Calculated properties

trigonal Ba$_{3}$O$_{9}$Ta$_{2}$Ti (space group P-3m1, no. 164)
functional: PBEsol+DMFT
electronic heat capacity coefficient: 14.93 mJ/(mol K²)

orthorhombic NbNiV (space group Amm2, no. 38)
functional: r²SCAN
hull distance: 13 meV atom⁻¹
cohesive energy per atom: 5.43 eV/atom
DOS at E$_{F}$: 0.89 per eV per atom
unenhanced Sommerfeld coefficient γ: 6.30 mJ/(mol K²)
D$_{calc}$: 8.10 g/cm³

orthorhombic FeMnO$_{4}$Si (space group Pnma, no. 62)
functional: r²SCAN+U
vibrational contribution to the entropy at 50 K: 6.3 J/(mol K)
vibrational contribution to the entropy at 100 K: 29.4 J/(mol K)
vibrational contribution to the entropy at 200 K: 81.9 J/(mol K)
vibrational contribution to the entropy at 298 K: 126.7 J/(mol K)
vibrational contribution to the entropy at 600 K: 227.5 J/(mol K)
vibrational contribution to the entropy at 1000 K: 310.8 J/(mol K)

stoichiometric Fe$_{4}$Al$_{13}$
functional: r²SCAN
volume change on formation from the elements: -6.60 %
formation energy (E$_{form}$): -313 kJ/mol
energy above competing phases: -99 kJ/mol
modulus of elasticity in tension: 211 GPa
bulk modulus B: 136 GPa
shear modulus G: 85 GPa